First-principles data

Ba<sub>3</sub>SrMg<sub>2</sub>Te<sub>2</sub>O<sub>12</sub> (R3m) by DFT (r2SCAN) => nearest neighbours (Te–O) 1.93 Å, nearest neighbours (Mg–O) 2.10 Å, nearest neighbours (Sr–O) 2.82 Å, nearest neighbours (Ba–O) 2.84 Å